First-principles data

According to DFT (r2SCAN), Ba3WO6 (P-1) has a largest Pockels coefficient of 0.00 pm/V, a largest n3r of 0.00 pm/V and a largest n3r over the permittivity along the field of 0.00 pm/V.

At the DFT (r2SCAN) level, tetragonal In₂ZnGeN₄ (I4̄2m, no. 121) shows a largest Pockels coefficient of 1.71 pm/V, a largest n3r of 31.9 pm/V and a largest n3r over the permittivity along the field of 2.69 pm/V.